DFT results

Crystal; Space group; Theory; Real relative permittivity (n² − k²) at 633 nm; Imaginary part of the dielectric function at 633 nm
Sr5Cu4; P63/mcm; r2SCAN; -8.4; 6.1